DFT results

LiNbO2 (lithium niobite) (R3m, No. 160), Cl(O) defect, 3a (0, 0, 0.42); HSE; donor level (+/0) above E_v: 1.71 eV; donor level (+/0) below E_c: 0.74 eV; acceptor level (0/−) above E_v: 2.13 eV
Al(TeO3)F (P2_1/c, No. 14), p-type transport; r²SCAN + spin-orbit coupling; S at carrier concentration 1e+18 cm⁻³ and T = 300 K: 639 μV/K; S at carrier concentration 1e+19 cm⁻³ and T = 300 K: 442 μV/K; S at carrier concentration 1e+20 cm⁻³ and T = 300 K: 248 μV/K; S at carrier concentration 1e+21 cm⁻³ and T = 300 K: 84 μV/K
ThCr2Si2-type ScCo2Si2; r²SCAN; g(E_F): 0.42 per eV per atom
WO2 (111) (tugarinovite type) with a Cr (110) overlayer; r²SCAN+rVV10; separation work: 2.59 J/m^2; W_adh (upper limit 2 × metal surface energy): 2.59 J/m^2; wetting angle: 100 degrees; film–substrate separation: 1.49 Å
Sr2AgHgSnBi (P3m1, No. 156); r²SCAN+rVV10; bulk modulus: 41 GPa
Sc6AuGa5 (Cmmm, No. 65); r²SCAN (remark: metallic, and in good metals electrons carry most of the heat); K/μ: 2.70; longitudinal wave speed c_L: 4.71 km s⁻¹; transverse elastic wave velocity v_t: 2.34 km s⁻¹; Debye sound velocity v_D: 2.63 km s⁻¹; Debye temp.: 294 K; theoretical minimum κ_L: 0.74 W/(m K)
amorphous O-La-Al (20 at.% La and 20 at.% Al, balance O), N(O) defect, mean across sites; HSE (remark: this method missed its lab check; a learned potential made the glass); E_vert(0→-1) referenced to the valence band maximum: 3.37 eV; vertical (Franck–Condon) 0 → -1 transition level below the CBM: 1.89 eV; E_vert(-1→0) referenced to the valence band maximum: 0.72 eV; vertical (Franck–Condon) -1 → 0 transition level below the CBM: 4.55 eV
YTiGe (P4/nmm, No. 129); r²SCAN; avg. Bader charge (Y): 1.52 e; avg. Bader charge (Ti): 0.76 e; avg. Bader charge (Ge): -2.28 e
Ho(TeO3)Cl (Pnma, No. 62); r²SCAN; ΔE_f: -2.37 eV atom⁻¹
crystalline IrTc in contact with amorphous ZrO2, with 7 interfacial O atoms per nm²; r²SCAN (remark: a learned potential made the glass); vacuum work function of the separated metal slab: 6.282 eV; work of adhesion W_ad for rigid separation: 2.126 J/m^2
Sn4PbSi3 (R3m, No. 160); GGA-PBEsol; ΔE_f: 0.23 eV atom⁻¹
cubic yttrium oxide (Ia-3, No. 206), V(O) defect; r²SCAN; double donor level (2+/+) above E_v: 2.26 eV; donor level (+/0) above E_v: 3.48 eV; acceptor level (0/−) above E_v: 4.55 eV